With SevenNet-0 (machine-learned potential), we obtain for Ag$_5$PS$_4$ in Cmc2$_1$ a unit cell volume (Z = 4) of 907.1 Å³.

With r2SCAN, we obtain for Mn$_2$Co$_4$AlSi in R-3m a unit cell volume (hexagonal axes, 24 atoms) of 266.2 Å³.

Calculations on TiSi3Ge4 in P-43m with GFN1-xTB (tight binding) yield a unit cell volume (8 atoms) of 190.9 Å³.

Calculations on CaAl$_2$S$_4$ in I422 with r2SCAN yield a unit cell volume of 308.3 Å³ and a number of formula units Z of 2.

Calculations on ReWS$_2$Se$_2$ in P-6m2 with PBE+D3(BJ) yield a unit cell volume (6 atoms) of 109.0 Å³ and a volume per atom of 18.17 Å³.

With MACE-MPA-0 (machine-learned potential), we obtain for Ba$_3$InGaSn$_2$ in Imm2 a unit cell volume of 515.4 Å³ and a number of formula units Z of 2.

With vdW-DF2, we obtain for Cs3Au2I in P4/mmm a unit cell volume of 280.5 Å³ and a number of formula units Z of 1.

With PBE+U, we obtain for CaTi2O4-type MgCr$_2$O$_4$ a unit cell volume of 271.0 Å³ and a number of formula units Z of 4.

With r2SCAN, we obtain for Pt$_5$SnSb in P4/mmm a unit cell volume of 123.4 Å³, a number of formula units Z of 1 and a volume per atom of 17.63 Å³.

Calculations on rock-salt TiN with PBE yield a unit cell volume (8 atoms) of 76.89 Å³.

With PBEsol, we obtain for TbTa2Os2 in I4/mmm a unit cell volume (10 atoms) of 199.8 Å³.

With PET-MAD-S 1.6 (machine-learned potential), we obtain for PbGeSi$_{14}$ in P-42m a unit cell volume of 341.3 Å³, a number of atoms in the cell of 16 and a volume per atom of 21.33 Å³.